First-principles data

compound; space group; system; functional; result
Y4IrIn; F-43m; -; r²SCAN; "phonon entropy S_ph(50 K) 37.8 J/(mol K); phonon entropy S_ph(100 K) 104.4 J/(mol K); phonon entropy S_ph(200 K) 195.6 J/(mol K); phonon entropy S_ph(298 K) 253.2 J/(mol K); phonon entropy S_ph(600 K) 356.4 J/(mol K); phonon entropy S_ph(1000 K) 432.6 J/(mol K)"
CaNiIn2; Cmcm; -; r²SCAN; "constant-volume heat capacity at 50 K 38.8 J/(mol K); constant-volume heat capacity at 100 K 74.4 J/(mol K); constant-volume heat capacity at 200 K 92.0 J/(mol K); constant-volume heat capacity at 298 K 96.4 J/(mol K); constant-volume heat capacity at 600 K 98.8 J/(mol K); constant-volume heat capacity at 1000 K 99.6 J/(mol K)"
Al₃CuLiNiZr₃; P-62c; -; PBEsol+DMFT; Sommerfeld coefficient γ 11.151 mJ/(mol K²)
Cu₂Mg₃Zn₇; R-3m; -; r²SCAN; "energy above the convex hull 33 meV atom⁻¹; cohesive energy 2.07 eV per atom; DOS at the Fermi level 0.19 per eV per atom; bare electronic specific heat coefficient γ 5.4 mJ/(mol K²); density ρ 5.93 g/cm³"
Ni₂W; -; (110)-cut slab, ~11 Å thick ({111} of the parent cubic lattice), outermost Ni replaced by Pd; PBEsol+DMFT; Sommerfeld coefficient γ 5.256 mJ/(mol K²)
Nb2NiSi2; Immm; -; r2SCAN, harmonic, at constant volume; harmonic heat capacity at 298 K by r2SCAN 107.0 J/(mol K)
Ga₃Rh₄V; P4/mmm; -; r²SCAN; "energy above the convex hull 10 meV atom⁻¹; cohesive energy 5.03 eV per atom; DOS at the Fermi level 0.35 per eV per atom; bare electronic specific heat coefficient γ 6.56 mJ/(mol K²); density ρ 10.22 g/cm³"
AlLa₅; Cmmm; -; r²SCAN; "energy above the convex hull 62 meV atom⁻¹; cohesive energy 3.99 eV per atom; DOS at the Fermi level 1.17 per eV per atom; bare electronic specific heat coefficient γ 16.50 mJ/(mol K²); density ρ 6.06 g/cm³"
AlCLaY₂; P4/mmm; -; r²SCAN; "energy above the convex hull 56 meV atom⁻¹; cohesive energy 5.08 eV per atom; DOS at the Fermi level 0.29 per eV per atom; bare electronic specific heat coefficient γ 3.45 mJ/(mol K²); density ρ 4.70 g/cm³"
Ni₁₅Sb₄Zr; P4/mmm; -; r²SCAN; "energy above the convex hull 49 meV atom⁻¹; cohesive energy 4.44 eV per atom; DOS at the Fermi level 0.76 per eV per atom; bare electronic specific heat coefficient γ 36.0 mJ/(mol K²); density ρ 9.59 g/cm³; formation energy with SOC -0.151 eV per atom"
As₂NbPd; Pnma; -; r²SCAN; "energy above the convex hull 0.0 meV atom⁻¹; cohesive energy 4.65 eV per atom; DOS at the Fermi level 0.28 per eV per atom; bare electronic specific heat coefficient γ 2.64 mJ/(mol K²); density ρ 8.65 g/cm³"
Hg₂O₄Pb; Pbam; -; r2SCAN, harmonic, at constant volume; harmonic heat capacity at 298 K by r2SCAN 151.9 J/(mol K)
La2Pd6Sb; C2/m; -; r²SCAN; "energy above the convex hull 55 meV atom⁻¹; cohesive energy 4.70 eV per atom; DOS at the Fermi level 0.75 per eV per atom; bare electronic specific heat coefficient γ 15.84 mJ/(mol K²); density ρ 9.55 g/cm³; formation energy with SOC -0.809 eV per atom"
BaCrS₃; P6₃/mmc; -; r²SCAN; "energy above the convex hull 93 meV atom⁻¹; cohesive energy 4.32 eV per atom; DOS at the Fermi level 0.83 per eV per atom; bare electronic specific heat coefficient γ 9.75 mJ/(mol K²); density ρ 4.29 g/cm³"
La₃Pd₂₀Si₆; Fm-3m; -; r²SCAN; "energy above the convex hull 0.0 meV atom⁻¹; cohesive energy 5.01 eV per atom; DOS at the Fermi level 0.38 per eV per atom; bare electronic specific heat coefficient γ 26.1 mJ/(mol K²); density ρ 9.54 g/cm³"
La₇PdRh₄; Cm; -; r²SCAN; "energy above the convex hull 34 meV atom⁻¹; cohesive energy 5.14 eV per atom; DOS at the Fermi level 0.70 per eV per atom; bare electronic specific heat coefficient γ 19.8 mJ/(mol K²); density ρ 7.32 g/cm³"
Ir3Co4Pt; P4mm; -; PBEsol+DMFT; Sommerfeld coefficient γ 112.96 mJ/(mol K²)
ScZr₂; C2/c; -; r²SCAN; "energy above the convex hull 9 meV atom⁻¹; cohesive energy 5.14 eV per atom; DOS at the Fermi level 0.93 per eV per atom; bare electronic specific heat coefficient γ 6.60 mJ/(mol K²); density ρ 5.31 g/cm³"
Nb₃Se₆Sr; P6₃/mcm; -; r2SCAN+rVV10; "energy above the convex hull 0.0 meV atom⁻¹; cohesive energy 5.17 eV per atom; DOS at the Fermi level 0.42 per eV per atom; bare electronic specific heat coefficient γ 10.0 mJ/(mol K²); density ρ 5.64 g/cm³"
AgK₃S₆U₂; C2/m; -; r2SCAN+rVV10; "energy above the convex hull 23 meV atom⁻¹; cohesive energy 4.58 eV per atom; DOS at the Fermi level 0.15 per eV per atom; bare electronic specific heat coefficient γ 4.2 mJ/(mol K²); density ρ 4.84 g/cm³; formation energy with SOC -1.546 eV per atom"
Mg2ZnAs2; P3m1; element: Mg; r2SCAN+rVV10, harmonic, at constant volume; harmonic heat capacity at 298 K by r2SCAN 116.5 J/(mol K)
IrMgNi₂; Cmmm; -; r²SCAN; "energy above the convex hull 106 meV atom⁻¹; cohesive energy 4.65 eV per atom; DOS at the Fermi level 0.85 per eV per atom; bare electronic specific heat coefficient γ 8.04 mJ/(mol K²); density ρ 10.99 g/cm³; formation energy with SOC -0.121 eV per atom"
Al₂MgZr₂; P4/mbm; -; r²SCAN; "energy above the convex hull 77 meV atom⁻¹; cohesive energy 4.41 eV per atom; DOS at the Fermi level 0.26 per eV per atom; bare electronic specific heat coefficient γ 3.10 mJ/(mol K²); density ρ 4.29 g/cm³"
As₂Sr₂Zn; Ibam; -; r2SCAN+rVV10; "phonon entropy S_ph(50 K) 25.0 J/(mol K); phonon entropy S_ph(100 K) 76.0 J/(mol K); phonon entropy S_ph(200 K) 149.5 J/(mol K); phonon entropy S_ph(298 K) 197.0 J/(mol K); phonon entropy S_ph(600 K) 282.5 J/(mol K); phonon entropy S_ph(1000 K) 346.0 J/(mol K)"
LaScZn2In2; P3m1; -; r²SCAN; "energy above the convex hull 4 meV atom⁻¹; cohesive energy 3.15 eV per atom; DOS at the Fermi level 0.21 per eV per atom; bare electronic specific heat coefficient γ 3.00 mJ/(mol K²); density ρ 6.56 g/cm³"
Pt5TlP; P4/mmm; -; r²SCAN; "energy above the convex hull 0.0 meV atom⁻¹; cohesive energy 5.13 eV per atom; DOS at the Fermi level 0.19 per eV per atom; bare electronic specific heat coefficient γ 3.22 mJ/(mol K²); density ρ 17.82 g/cm³; formation energy with SOC -0.243 eV per atom"
ScY; C2/m; -; r²SCAN; "energy above the convex hull 39 meV atom⁻¹; cohesive energy 4.03 eV per atom; DOS at the Fermi level 1.02 per eV per atom; bare electronic specific heat coefficient γ 4.78 mJ/(mol K²); density ρ 3.83 g/cm³"
RhRu₂Ta; P4/mmm; -; r²SCAN; "energy above the convex hull 40 meV atom⁻¹; cohesive energy 6.85 eV per atom; DOS at the Fermi level 0.93 per eV per atom; bare electronic specific heat coefficient γ 8.72 mJ/(mol K²); density ρ 13.94 g/cm³; formation energy with SOC -0.357 eV per atom"
LaSnTe; I4/mmm; -; r2SCAN+rVV10; "energy above the convex hull 54 meV atom⁻¹; cohesive energy 4.66 eV per atom; DOS at the Fermi level 0.60 per eV per atom; bare electronic specific heat coefficient γ 4.23 mJ/(mol K²); density ρ 6.78 g/cm³; formation energy with SOC -1.267 eV per atom"
CaCuSb₂; P4/nmm; -; r²SCAN; "energy above the convex hull 44 meV atom⁻¹; cohesive energy 3.32 eV per atom; DOS at the Fermi level 0.40 per eV per atom; bare electronic specific heat coefficient γ 3.72 mJ/(mol K²); density ρ 6.00 g/cm³; formation energy with SOC -0.552 eV per atom"
Al₁₁Co₄; P-1; -; r²SCAN; "energy above the convex hull 75 meV atom⁻¹; cohesive energy 4.21 eV per atom; DOS at the Fermi level 0.34 per eV per atom; bare electronic specific heat coefficient γ 12.2 mJ/(mol K²); density ρ 4.38 g/cm³"
SrZnAs2O7; P21/c; -; r²SCAN; "phonon entropy S_ph(50 K) 19 J/(mol K); phonon entropy S_ph(100 K) 66 J/(mol K); phonon entropy S_ph(200 K) 157 J/(mol K); phonon entropy S_ph(298 K) 231 J/(mol K); phonon entropy S_ph(600 K) 390 J/(mol K); phonon entropy S_ph(1000 K) 522 J/(mol K)"